Computed values

## Hf5CuSb3 (space group No. 193)
r2SCAN results
net moment per formula unit: 0.00 μB